Calculated properties

CdI2-type FeBr2 [P-3m1, no. 164] by rev-vdW-DF2 -> cell volume (Z = 1) 72.64 Å³
VNb [Pm-3m] by PBEsol -> conventional cell volume (Z = 1) 30.55 Å³, volume per atom 15.27 Å³
NaCa2IO6 [P21/c] by r²SCAN+rVV10 -> volume of the conventional unit cell 250.0 Å³, number of atoms in the cell 20
Al4AsN3 [P-43m, no. 215] by PBEsol -> cell volume 104.2 Å³, number of formula units Z 1
C6H2Br2N2O [P2_12_12_1, no. 19] by r²SCAN+rVV10 -> conventional cell volume (52 atoms) 712.9 Å³
AlAg3 [Cmmm, no. 65] by PET-MAD-S 1.6 (machine-learned potential) -> unit cell volume 134.2 Å³, number of formula units Z 2
UAsS [P4/nmm, no. 129] by r2SCAN -> unit cell volume 128.7 Å³, number of atoms in the cell 6
ScLa4Mg3 [P4/mmm, no. 123] by r²SCAN+D3(BJ)-ATM -> volume of the conventional unit cell 246.7 Å³, number of formula units Z 1
Ti2SrBaO6 [Amm2, no. 38] by PBEsol -> unit-cell volume (20 atoms) 247.1 Å³
CrGeVAsO8 [Imm2, no. 44] by r2SCAN -> volume of the conventional unit cell (24 atoms) 229.0 Å³
SnPbHg2S4 [Cmmm, no. 65] by PBEsol -> unit cell volume 355.9 Å³, number of atoms in the cell 16
CoMoSi [P-62m, no. 189] by MACE-MPA-0 (machine-learned potential) -> volume of the unit cell 111.4 Å³, number of atoms in the cell 9
V2S3 [R-3c, no. 167] by GAM -> unit-cell volume (hexagonal axes) 482.4 Å³, number of atoms in the cell 30
Ga3SiCN3 [Pm, no. 6] by r2SCAN -> cell volume V 88.24 Å³, number of formula units Z 1
rutile SnO2 [P42/mnm] by r²SCAN+rVV10 -> unit-cell volume (Z = 2) 72.01 Å³
GaCd2CuS4 [I-4, no. 82] by OFR2 -> unit cell volume 342.6 Å³, number of atoms in the cell 16